First-principles data

Formula, Symmetry, Method, Efficiency of one zone of a flat lens at a wavelength of 532 nm [%]
Al₈C₅S₂, #164, "Meep, on r2SCAN with the gap of HSE06", 62